Computed values

| Crystal | Space group | System | lab value | Functional | Remark | Result |
|---|---|---|---|---|---|---|
| Sc8O3N5 | R-3m | - | - | r2SCAN | - | wavelength (dip in reflectance) 500 nm; reflectance (dip in reflectance) 2 % |
| P42/mnm MgF2(100)/Fm-3m CrN(100) interface | - | - | - | r²SCAN+rVV10 | - | work of separation 1.01 J/m²; shortest distance across 2.03 Å; interface dipole -0.34 eV |
| Ba3 Ga2 Si2 | C2/m | substitutional Ge on the Si site, on 1 of 10 sublattice sites | - | PBEsol | doubtful: it relaxed to a cell whose proportions differ from the given one's by over 8% | substitution energy -0.37 eV |
| Al1 B2 Ga1 N4 | Amm2 | -2.25% biaxial strain parallel to (001) | - | r2SCAN | - | lattice constant a 2.749 Å; lattice constant b 5.494 Å; lattice constant c 8.466 Å; density 4.528 g/cm³; mean distance to the nearest neighbour 1.677 Å; shortest distance from Ga to its first shell of neighbours 1.876 Å |
| Au1 Hg1 Se1 | C2/m | - | - | r²SCAN+rVV10 shifted to the HSE06 gap | - | computed onset above band gap 0.11 eV; onset of direct absorption at 10 per μm 2.13 eV; direct absorption at 589 nm 9.4 per μm; efficiency of an ideal solar cell 0.5 μm thick by direct absorption 22.4 % |
| Am1 Mn1 O6 Sb1 | P-31c | - | - | HSE06 | - | computed band gap 2.30 eV |
| BaLaCuSe2S | Cmcm | - | - | HSE06 | - | computed least direct gap 2.35 eV; computed band gap with spin-orbit coupling 1.95 eV |
| tetragonal SrSnO3 | - | conduction electrons | - | r²SCAN with spin–orbit coupling | - | Seebeck coefficient at 600 K (doping 1e+18 per cm³) -431 μV/K; Seebeck coefficient at 600 K (doping 1e+19 per cm³) -238 μV/K; Seebeck coefficient at 600 K (doping 1e+20 per cm³) -84 μV/K |
| P-6m2 TaN(10-10)/I-43d Bi4Si3O12(110) interface | - | - | - | r²SCAN+rVV10 | - | shortest distance across 1.88 Å; interface dipole 1.36 eV |
| In3 Pd3 Zn1 | R-3m | - | - | r2SCAN | - | mean Bader charge (Pd) -0.66 e; mean Bader charge (Zn) 0.37 e; mean Bader charge (In) 0.54 e |
| Cu2 O4 S1 | C2/c | 300 K | - | r2SCAN | - | cubic forces at classical thermal displacements percent of harmonic 16 |
| antifluorite Mg2Sn | Fm-3m | at the r2SCAN+rVV10 geometry | electronic permittivity 15.5 | r2SCAN | - | electronic permittivity 15.0 |
| Th4CHS | Imma | - | - | r2SCAN | - | shear modulus 35 GPa; Young's modulus 92 GPa |
| Cl3 Fe1 K1 | C2/m | - | - | r²SCAN+U+rVV10 | - | magnetic moment 0.00 μB/atom |
| LaMnC | P4/nmm | - | - | r²SCAN with spin–orbit coupling | - | magnetic anisotropy constant 1.29 MJ/m³; magnetic anisotropy energy 0.42 meV per magnetic atom; magnetic anisotropy field 8.7 T; magnetic hardness parameter 3.40; bound on the energy product 28 kJ/m³; spin magnetisation 0.37 T |
| Ag2 Sn1 Sr3 | Cmmm | - | - | r2SCAN | - | interband ε2 (0.5 eV) 31; interband ε2 (0.75 eV) 28; interband ε2 (1 eV) 28; interband ε2 (1.25 eV) 27; interband ε2 (1.5 eV) 16; interband ε2 (2 eV) 9.2 |
| KH2PO3S | Cm | - | - | r2SCAN | - | vibrational free energy (50 K) 127 meV/atom; vibrational free energy (100 K) 125 meV/atom; vibrational free energy (200 K) 115 meV/atom; vibrational free energy (298 K) 99 meV/atom; vibrational free energy (600 K) 21 meV/atom; vibrational free energy (1000 K) -129 meV/atom |
| Gd2Fe3Ni7 | C2/m | - | - | r2SCAN | - | density 8.85 g/cm³; energy above competing phases 15 meV/atom; cohesive energy 4.78 eV/atom; states at Fermi level 0.58 per eV per atom |
| AuP2 | C2/c | - | - | r2SCAN | - | states at the Fermi level per eV per atom of its element (Au 5d) 0.21; states at the Fermi level per eV per atom of its element (P 3p) 0.32 |
| Ba1 In2 S2 Se2 | Cccm | - | - | r²SCAN+rVV10 shifted to the HSE06 gap | - | onset of direct absorption at 1 per μm 3.11 eV; computed onset above band gap 0.09 eV; onset of direct absorption at 10 per μm 3.74 eV; direct absorption at 589 nm 0.00 per μm; efficiency of an ideal solar cell 0.5 μm thick by direct absorption 3.5 % |
| I4mm Pb2ZrTiO6(110) [perovskite (100)] on Fm-3m LaN(100) | - | - | - | r²SCAN+rVV10 with HSE06 band edges | - | valence offset (film less substrate) -1.62 eV |
| barium tetragermanate-type BaSi4O9 | P321 | - | - | HSE06 | - | computed band gap 6.45 eV |
| Ga2 I8 Mn1 | C2/m | - | - | r²SCAN+U+rVV10 | - | magnetic moment 0.00 μB/atom |
| Ca1 Pt3 Si2 | C2/m | - | - | r2SCAN | - | mean Bader basin volume (Ca) 12.5 Å³; mean Bader basin volume (Pt) 21.7 Å³; mean Bader basin volume (Si) 11.6 Å³ |